Computed values

According to r2SCAN+U, MnInGaO4 (Imma) (at 600 K) has a κ_L of 8.6 W/m·K, an isotope-pure lattice thermal conductivity (LTC) of 8.6 W/m·K, a phonon thermal conductivity for a grain size of 100 nm of 4.9 W/m·K, a thermal diffusivity of the lattice of 2.6 mm²/s, an isochoric heat capacity per unit volume of 3.29 MJ/(m³ K) and a heat-capacity-weighted anharmonic phonon linewidth as a percentage of frequency of 3.6.
According to r2SCAN+rVV10, the interface between silver(111) and yttrium fluoride (010) (β-YF3 structure) (remark: this method failed a lab check: a work of adhesion's change between two substrates) has an interface separation energy of 0.38 J/m2, an interfacial work of adhesion (bounded above by 2γ of the metal) of 0.38 J/m2 and a wetting angle of 134 °.
According to r2SCAN+U, CoAuF5 (C2/c) (remark: elastically unstable) has a single-crystal elastic constant C44 of 0.3 GPa, a single-crystal elastic constant C55 of 12.7 GPa, a single-crystal elastic constant C66 of 10.5 GPa, a single-crystal elastic constant C15 of -10.4 GPa, a single-crystal elastic constant C25 of 12.0 GPa and a single-crystal elastic constant C35 of -14.8 GPa.
According to r²SCAN, W2Cr (I4/mmm) has a (ρλ)_max (worst transport axis) of 9.22 ×10⁻¹⁶ Ω m².
At the r2SCAN+U level, Ba2CrSbO6 (Fm-3m) (at 600 K) shows a frequency ω at which the normalized cumulative κ_L of 100 nm grains reaches 50% of 93 cm⁻¹ and a frequency ω at which the normalized cumulative κ_L of 100 nm grains reaches 90% of 267 cm⁻¹.
According to r2SCAN+rVV10, Cs2CuRuCl6 (P-3m1) has a net magnetization of 0.10 Bohr magnetons per atom.
At the r²SCAN level, the (0001) surface of V2C (P-3m1) (ending in V over C) shows a mean tensile surface stress (τ_11 + τ_22)/2 of 0.2 N/m.
At the r²SCAN level, Cu18Ga (R-3) shows an ε′(633 nm) of -11 and an imaginary part of the dielectric constant at a wavelength of 633 nm of 7.2.